DFT results

VMgLa2O6 [No. 14]; r2SCAN+U; vibrational Helmholtz free energy at 50 K 61 meV/atom; vibrational Helmholtz free energy at 100 K 60 meV/atom; vibrational Helmholtz free energy at 200 K 50 meV/atom; vibrational Helmholtz free energy at 298 K 33 meV/atom; vibrational Helmholtz free energy at 600 K -58 meV/atom; vibrational Helmholtz free energy at 1000 K -234 meV/atom
LaGa3(BO3)4 [R32]; DFT (r2SCAN); vibrational Helmholtz free energy at 50 K 99 meV/atom; vibrational Helmholtz free energy at 100 K 98 meV/atom; vibrational Helmholtz free energy at 200 K 92 meV/atom; vibrational Helmholtz free energy at 298 K 79 meV/atom; vibrational Helmholtz free energy at 600 K 11 meV/atom; vibrational Helmholtz free energy at 1000 K -129 meV/atom
IrSrBa3O6 [No. 167]; DFT (r2SCAN); vibrational Helmholtz free energy at 50 K 46 meV/atom; vibrational Helmholtz free energy at 100 K 43 meV/atom; vibrational Helmholtz free energy at 200 K 29 meV/atom; vibrational Helmholtz free energy at 298 K 5 meV/atom; vibrational Helmholtz free energy at 600 K -108 meV/atom; vibrational Helmholtz free energy at 1000 K -315 meV/atom
FePO4·H2O [No. 15]; r2SCAN+U; vibrational Helmholtz free energy at 50 K 138 meV/atom; vibrational Helmholtz free energy at 100 K 137 meV/atom; vibrational Helmholtz free energy at 200 K 131 meV/atom; vibrational Helmholtz free energy at 298 K 120 meV/atom; vibrational Helmholtz free energy at 600 K 60 meV/atom; vibrational Helmholtz free energy at 1000 K -65 meV/atom